| Compound | Space group | Method | Result |
|---|---|---|---|
| Ca1 Ce1 Cu1 O4 | Aem2, no. 39 | PBEsol | volume of the conventional unit cell 349.2 Å³; number of formula units Z 4 |
| I2 La2 Sb1 | P-3m1, no. 164 | vdW-DF-cx | volume of the conventional unit cell (5 atoms) 191.5 Å³ |
| Ag2CuAsS4 | I-42m | LDA | volume of the conventional unit cell 322.0 Å³; number of atoms in the cell 16 |
| Au1 Ba1 Sc1 Te3 | Cmcm, no. 63 | PET-OMat-S+D3(BJ) (machine-learned potential) | volume of the conventional unit cell 704.3 Å³; number of atoms in the cell 24; volume per atom 29.35 Å³ |
| Al2 In2 N7 Sc3 | R-3m, no. 166 | PBE0 | volume of the conventional unit cell (hexagonal axes, 42 atoms) 451.5 Å³ |
| Ru2 S5 Sr1 | Cmc2_1, no. 36 | r2SCAN | volume of the conventional unit cell 2874 Å³; number of formula units Z 20 |
| Au2 I3 Tl1 | C2/m, no. 12 | r2SCAN+rVV10 | volume of the conventional unit cell (24 atoms) 904.3 Å³ |
| Au9 Cu1 Ni2 | Cmmm, no. 65 | EAM (force field) | volume of the conventional unit cell 374.1 Å³; number of atoms in the cell 24 |
| Co2 Ni4 Ta1 Ti1 | Pmm2, no. 25 | MACE-MPA-0 (machine-learned potential) | volume of the conventional unit cell 97.94 Å³; number of formula units Z 1 |
| Al5 As8 Ga1 In2 | I-4m2, no. 119 | GFN1-xTB (tight binding) | volume of the conventional unit cell 726.6 Å³; number of formula units Z 2; volume per atom 22.71 Å³ |
| Al2 Ir3 Y1 | P6/mmm, no. 191 | HSE06 | volume of the conventional unit cell 100.4 Å³; number of atoms in the cell 6; volume per atom 16.73 Å³ |
| Au1 In1 Y1 Zn1 | F-43m, no. 216 | LDA | volume of the conventional unit cell 306.6 Å³; number of formula units Z 4 |
| Cs2 Na1 O4 V1 | P2_1/m, no. 11 | HSE06 | volume of the conventional unit cell 315.6 Å³; number of formula units Z 2 |
| F8 K1 Tl2 | C2/m, no. 12 | r2SCAN | volume of the conventional unit cell 307.8 Å³; number of atoms in the cell 22; volume per atom 13.99 Å³ |
| In2GaB3N3P3 | P31m | r2SCAN | volume of the conventional unit cell (12 atoms) 157.8 Å³; volume per atom 13.15 Å³ |
| Pt1 Te1 | P6_3/mmc, no. 194 | rSCAN | volume of the conventional unit cell 87.68 Å³; number of formula units Z 2 |